rVV10 predicts that the Ni_Zr defect in ZrS3 (zirconium trisulfide) [P21/m, monoclinic] (1 in 8) has a ΔE_sub of 5.55 eV.